Al2GeSe (I-42d) was studied in r²SCAN + SOC, where its intrinsic Seebeck coefficient along the a axis at 900 K equals -306 μV K⁻¹ and its intrinsic c-axis thermopower at 900 K equals -284 μV K⁻¹.
Within HSE06 + SOC, strontium tin tantalum oxide (SrSnTa2O7) (I-4m2) is found to have an intrinsic Seebeck coefficient along the a axis at 900 K of -353 μV K⁻¹.
Within r²SCAN + SOC, cadmium antimonide (CdSb2) (I4122) (remark: The undoped crystal's own electrons and holes change the coefficient by 10 μV/K or more up to 10¹⁸ per cm³ at 300 K, up to 10¹⁹ at 600 K and up to 10²⁰ at 900 K, and the second set's often at heavier doping and lower temperature too. Those values, of which some even have their sign reversed, hang on the gap, and on giving electrons and holes the same relaxation time. r2SCAN usually makes a gap too narrow. HSE06 gives these bands a gap of 0.34 eV) is found to have an intrinsic thermopower at 300 K of -76 μV K⁻¹, an intrinsic thermopower at 600 K of -70 μV K⁻¹ and an intrinsic thermopower at 900 K of -80 μV K⁻¹.
tetragonal TmAgTe2 was studied in hybrid DFT (HSE06), where its intrinsic Seebeck coefficient along the a axis at 900 K equals 348 μV K⁻¹ and its intrinsic c-axis thermopower at 900 K equals -210 μV K⁻¹.
copper aluminum tin sulfide (CuAlSnS4) (Imma) was studied in r²SCAN + SOC (remark: The undoped crystal's own electrons and holes change the coefficient by 10 μV/K or more up to 10¹⁸ per cm³ at 600 K and up to 10¹⁹ at 900 K, and the second set's often at heavier doping and lower temperature too. Those values, of which some even have their sign reversed, hang on the gap, and on giving electrons and holes the same relaxation time. r2SCAN usually makes a gap too narrow. HSE06 gives these bands a gap of 1.46 eV), where its intrinsic Seebeck coefficient along the a axis at 600 K equals -150 μV K⁻¹, its intrinsic Seebeck coefficient along the a axis at 900 K equals -178 μV K⁻¹, its thermoelectric power of the undoped crystal parallel to the b axis at 600 K equals -213 μV K⁻¹, its thermoelectric power of the undoped crystal parallel to the b axis at 900 K equals -203 μV K⁻¹, its intrinsic c-axis thermopower at 600 K equals -189 μV K⁻¹ and its intrinsic c-axis thermopower at 900 K equals -196 μV K⁻¹.
vanadium iron aluminum silicide (VFe4AlSi2) (R-3m) was studied in r²SCAN + SOC (remark: The undoped crystal's own electrons and holes change the coefficient by 10 μV/K or more up to 10¹⁸ per cm³ at 600 K and up to 10¹⁹ at 900 K, and the second set's often at heavier doping and lower temperature too. Those values hang on the gap, and on giving electrons and holes the same relaxation time), where its intrinsic Seebeck coefficient along the a axis at 600 K equals 427 μV K⁻¹, its intrinsic Seebeck coefficient along the a axis at 900 K equals 307 μV K⁻¹, its intrinsic c-axis thermopower at 600 K equals 424 μV K⁻¹ and its intrinsic c-axis thermopower at 900 K equals 313 μV K⁻¹.
Ba2Ca2BiSbO (I4mm) was studied in r²SCAN + SOC (remark: The undoped crystal's own electrons and holes change the coefficient by 10 μV/K or more up to 10¹⁹ per cm³ at 600 K and up to 10¹⁹ at 900 K, and the second set's often at heavier doping and lower temperature too. Those values hang on the gap, and on giving electrons and holes the same relaxation time. r2SCAN usually makes a gap too narrow. HSE06 gives these bands a gap of 0.39 eV), where its intrinsic Seebeck coefficient along the a axis at 300 K equals 4 μV K⁻¹, its intrinsic Seebeck coefficient along the a axis at 600 K equals 4 μV K⁻¹, its intrinsic Seebeck coefficient along the a axis at 900 K equals -1 μV K⁻¹, its intrinsic c-axis thermopower at 300 K equals -334 μV K⁻¹, its intrinsic c-axis thermopower at 600 K equals -286 μV K⁻¹ and its intrinsic c-axis thermopower at 900 K equals -223 μV K⁻¹.
barium strontium palladium oxide (BaSrPdO3) (C2/m) was studied in r²SCAN + SOC (remark: The undoped crystal's own electrons and holes change the coefficient by 10 μV/K or more up to 10¹⁹ per cm³ at 600 K and up to 10²⁰ at 900 K, and the second set's often at heavier doping and lower temperature too. Those values, of which some even have their sign reversed, hang on the gap, and on giving electrons and holes the same relaxation time. r2SCAN usually makes a gap too narrow. HSE06 gives these bands a gap of 2.01 eV), where its Seebeck coefficient along the maximum-conductivity direction at zero doping and T = 300 K equals -748 μV K⁻¹, its Seebeck coefficient along the maximum-conductivity direction at zero doping and T = 600 K equals -402 μV K⁻¹, its Seebeck coefficient along the maximum-conductivity direction at zero doping and T = 900 K equals -282 μV K⁻¹, its Seebeck coeff. (intrinsic, 2nd most conductive direction, 300 K) equals 446 μV K⁻¹, its Seebeck coeff. (intrinsic, 2nd most conductive direction, 600 K) equals 219 μV K⁻¹ and its Seebeck coeff. (intrinsic, 2nd most conductive direction, 900 K) equals 135 μV K⁻¹.
Sb3AsTe6 (P21/m) was studied in HSE06 + SOC, where its Seebeck coefficient along the maximum-conductivity direction at zero doping and T = 300 K equals -388 μV K⁻¹, its Seebeck coefficient along the maximum-conductivity direction at zero doping and T = 600 K equals -214 μV K⁻¹, its Seebeck coefficient along the maximum-conductivity direction at zero doping and T = 900 K equals -146 μV K⁻¹, its Seebeck coeff. (intrinsic, 2nd most conductive direction, 300 K) equals -298 μV K⁻¹, its Seebeck coeff. (intrinsic, 2nd most conductive direction, 600 K) equals -191 μV K⁻¹ and its Seebeck coeff. (intrinsic, 2nd most conductive direction, 900 K) equals -146 μV K⁻¹.
Within HSE06 + SOC, Al2GeS (I-42d) is found to have an intrinsic thermopower at 900 K of -538 μV K⁻¹.
Within r²SCAN + SOC, calcium bismuth sulfide (CaBi4S7) (Cm) (remark: The undoped crystal's own electrons and holes change the coefficient by 10 μV/K or more up to 10¹⁹ per cm³ at 900 K, and the second set's often at heavier doping and lower temperature too. Those values, of which some even have their sign reversed, hang on the gap, and on giving electrons and holes the same relaxation time. r2SCAN usually makes a gap too narrow. HSE06 gives these bands a gap of 1.00 eV) is found to have an intrinsic thermopower at 600 K of -302 μV K⁻¹ and an intrinsic thermopower at 900 K of -260 μV K⁻¹.
iron arsenide (FeAs4) (C2/m) was studied in r²SCAN + SOC (remark: The undoped crystal's own electrons and holes change the coefficient by 10 μV/K or more up to 10¹⁸ per cm³ at 300 K, up to 10¹⁹ at 600 K and up to 10²⁰ at 900 K, and the second set's often at heavier doping and lower temperature too. Those values hang on the gap, and on giving electrons and holes the same relaxation time. r2SCAN usually makes a gap too narrow. HSE06 gives these bands a gap of 0.66 eV), where its Seebeck coefficient along the maximum-conductivity direction at zero doping and T = 300 K equals 336 μV K⁻¹, its Seebeck coefficient along the maximum-conductivity direction at zero doping and T = 600 K equals 247 μV K⁻¹, its Seebeck coefficient along the maximum-conductivity direction at zero doping and T = 900 K equals 178 μV K⁻¹, its Seebeck coeff. (intrinsic, 2nd most conductive direction, 300 K) equals -167 μV K⁻¹, its Seebeck coeff. (intrinsic, 2nd most conductive direction, 600 K) equals -166 μV K⁻¹ and its Seebeck coeff. (intrinsic, 2nd most conductive direction, 900 K) equals -214 μV K⁻¹.
Within r²SCAN + SOC, strontium hexaboride (Pm-3m) (remark: The undoped crystal's own electrons and holes change the coefficient by 10 μV/K or more up to 10¹⁹ per cm³ at 300 K, up to 10²⁰ at 600 K and up to 10²⁰ at 900 K, and the second set's often at heavier doping and lower temperature too. Those values hang on the gap, and on giving electrons and holes the same relaxation time. r2SCAN usually makes a gap too narrow. HSE06 gives these bands a gap of 0.41 eV) is found to have an intrinsic thermopower at 300 K of 13 μV K⁻¹, an intrinsic thermopower at 600 K of 10 μV K⁻¹ and an intrinsic thermopower at 900 K of 6 μV K⁻¹.
intermetallic IrGa3 (P42/mnm) was studied in HSE06 + SOC, where its intrinsic Seebeck coefficient along the a axis at 300 K equals -49 μV K⁻¹, its intrinsic Seebeck coefficient along the a axis at 600 K equals -71 μV K⁻¹, its intrinsic Seebeck coefficient along the a axis at 900 K equals -101 μV K⁻¹, its intrinsic c-axis thermopower at 300 K equals 132 μV K⁻¹, its intrinsic c-axis thermopower at 600 K equals 126 μV K⁻¹ and its intrinsic c-axis thermopower at 900 K equals 95 μV K⁻¹.
Within r²SCAN + SOC, yttrium iridium silicide (YIrSi3) (I4mm) (remark: The undoped crystal's own electrons and holes change the coefficient by 10 μV/K or more up to 10²¹ per cm³ at 300 K, up to 10²¹ at 600 K and up to 10²¹ at 900 K, and the second set's often at heavier doping and lower temperature too. Those values hang on the overlap, and on giving electrons and holes the same relaxation time. HSE06 gives these bands no gap) is found to have an intrinsic thermopower at 300 K of 2 μV K⁻¹, an intrinsic thermopower at 600 K of 3 μV K⁻¹ and an intrinsic thermopower at 900 K of 4 μV K⁻¹.
Within r²SCAN + SOC, mercury tin sulfide (HgSnS) (Cmcm) (remark: The undoped crystal's own electrons and holes change the coefficient by 10 μV/K or more up to 10²⁰ per cm³ at 300 K, up to 10²⁰ at 600 K and up to 10²⁰ at 900 K, and the second set's often at heavier doping and lower temperature too. Those values, of which some even have their sign reversed, hang on the overlap, and on giving electrons and holes the same relaxation time. r2SCAN can close a real gap. HSE06 gives these bands no gap) is found to have an intrinsic thermopower at 300 K of -15 μV K⁻¹, an intrinsic thermopower at 600 K of -15 μV K⁻¹ and an intrinsic thermopower at 900 K of -12 μV K⁻¹.